Calculated properties

Task: estimate the r2SCAN meta-GGA result for Zr10C9 in C2/c.
Answer: conventional cell volume 1050 Å³ and number of formula units Z 4

Q: What does DFT (PBEsol) give for Bi₂TaSbO₈ in Cm, monoclinic?
A: The conventional cell volume is 326.7 Å³, the number of formula units Z is 2 and the volume per atom is 13.61 Å³.